Calculated properties

alpha-ThC2 [C2/c] by r2SCAN meta-GGA -> interband ε2 (0.5 eV) 40, interband ε2 (0.75 eV) 15, interband ε2 (1 eV) 7.4, interband ε2 (1.25 eV) 5.0, interband ε2 (1.5 eV) 7.5, interband ε2 (2 eV) 12
P63/mmc AlTi4N3(0001) on I-4 BAsO4(100) by r²SCAN+rVV10 (remark: this method failed a lab check: work of separation) -> work of separation 4.95 J/m²
Ba8PtSi2O14 [No. 12] by r²SCAN shifted to the HSE06 gap -> onset of direct absorption at 1 per μm 4.03 eV, calculated onset above band gap 0.08 eV, onset of direct absorption at 10 per μm 5.08 eV, direct absorption at 589 nm 0.00 per μm, efficiency of an ideal solar cell 0.5 μm thick by direct absorption 0.0 %
Sr3Pd2Ag7 [No. 166] by r2SCAN meta-GGA -> electrons per atom (filled shells, Pd 4d) 9.6, band centre from the Fermi level (filled shells, Pd 4d) -2.18 eV, electrons per atom (filled shells, Ag 4d) 9.9, band centre from the Fermi level (filled shells, Ag 4d) -5.00 eV
AlN, carbon–gallium defect pair (CN–GaAl) by r2SCAN meta-GGA (remark: C_N–Ga_Al(+5) may not be converged; C_N(+5) may not be converged) -> binding energy (positive if they attract) (C_N(+5) + Ga_Al(0) → C_N–Ga_Al(+5)) 0.84 eV
RbCr(SeO4)2 [P-3] by r²SCAN shifted to the HSE06 gap -> refractive index at 589 nm (across c) 1.74, refractive index at 589 nm (along c) 1.73
NiIr6Ga5 [No. 71], recoil-free γ-ray resonance absorption by iridium-193 by r2SCAN meta-GGA -> mean isomer shift against Ir metal -1.16 mm/s
C14H9Cl2NO5 [No. 2] by r²SCAN+rVV10 -> mean Bader basin volume (C) 9.7 Å³, mean Bader basin volume (H) 6.2 Å³, mean Bader basin volume (O) 15.8 Å³, mean Bader basin volume (N) 7.5 Å³, mean Bader basin volume (Cl) 28.8 Å³
CaGaN [P4/nmm], neutral Ga vacancy, Ga-rich by r2SCAN meta-GGA -> defect formation energy 2.68 eV
InAl4P5 [R3m], +0.5% biaxial strain in the (0001) plane by r2SCAN meta-GGA -> lowest optical phonon at the zone centre (negative if imaginary) 55.61 cm⁻¹, mean lattice thermal conductivity at 300 K 39.10 W/(m K), lattice thermal conductivity across the c axis at 300 K 51.13 W/(m K), mean lattice thermal conductivity at 300 K with a single isotope of each element 39.15 W/(m K)
NbVF6 [No. 139], (001)-plane biaxial strain: +3% by v2-sregTM -> largest spin moment on one atom 2.414 μB
amorphous Si0.923N0.077:H (22 at.% H, density 1.981 g/cm³) by r²SCAN+rVV10 (remark: a learned potential made the glass) -> harmonic heat capacity (100 K) 0.312 J/(g K), harmonic heat capacity (150 K) 0.489 J/(g K), harmonic heat capacity (200 K) 0.629 J/(g K), harmonic heat capacity (250 K) 0.733 J/(g K), harmonic heat capacity (300 K) 0.809 J/(g K), harmonic heat capacity (400 K) 0.909 J/(g K)
Mg2Rh3O8 [No. 12] by r2SCAN meta-GGA -> resistivity times mean free path along worst axis 644 ×10⁻¹⁶ Ω m²
Sr3AgAsTe2 [No. 194] by r2SCAN meta-GGA -> electronic permittivity by r2SCAN 7.83
CrSnSe3 [No. 11], at a temperature of 300 K by r²SCAN+rVV10 -> median speed (heat carriers along the worst direction) 1.4 km/s, median lifetime (heat carriers along the worst direction) 110 ps
bixbyite In2O3 [Ia-3], Mg on In's site next to a vacancy of In by r2SCAN meta-GGA (remark: Mg_In–v_In(-4) may not be converged) -> binding energy (positive if they attract) (Mg_In(-1) + v_In(-3) → Mg_In–v_In(-4)) -1.06 eV
Ti4V3 [No. 166], (10-17) surface by r2SCAN meta-GGA -> work function 4.25 eV
RhPd5Zn6 [No. 65] by r2SCAN meta-GGA -> interband ε2 (0.5 eV) 40, interband ε2 (0.75 eV) 25, interband ε2 (1 eV) 21, interband ε2 (1.25 eV) 16, interband ε2 (1.5 eV) 16, interband ε2 (2 eV) 14
Ga2SnTe [No. 122], +3% [100] uniaxial strain, lateral dimensions fixed by r2SCAN meta-GGA -> energy relative to the unstrained cell 5.298 meV/atom, uniaxial stress, positive in tension 1.955 GPa
double perovskite Ba2MnWO6 [Fm-3m], temperature: 300 by Boltzmann equation in the hybrid HSE06 (remark: without scattering by spins) -> mean lattice thermal conductivity at 300 K by the Boltzmann equation in HSE06 3.79 W/(m K), lattice thermal conductivity in its worst direction at 300 K by the Boltzmann equation in HSE06 3.79 W/(m K), ratio of the best direction's lattice thermal conductivity to the worst's at 300 K by the Boltzmann equation in HSE06 1.00
Na4Ni7(PO4)6 [No. 8] by r²SCAN+U -> spontaneous polarisation 15.6 μC/cm², switching barrier upper bound 6.6 meV/atom, polar well depth upper bound 6.6 meV/atom, ideal switching field upper bound 9.9 MV/cm, non-polar reference's energy above the crystal 6.6 meV/atom
Ba2PdAu4Ga3 [No. 115] by r2SCAN meta-GGA -> interband ε2 (3 eV) 6.7, interband ε2 (5 eV) 6.5
As2TeSeCl2 [No. 2] by r²SCAN+D3(BJ) (remark: doubtful) -> mean electronic relative permittivity 8.443, long-wavelength refractive index (mean over directions) 2.906
CeCu2Sn2 [No. 129] by r2SCAN meta-GGA -> mean Bader basin volume (Ce) 22.8 Å³, mean Bader basin volume (Cu) 16.7 Å³, mean Bader basin volume (Sn) 24.7 Å³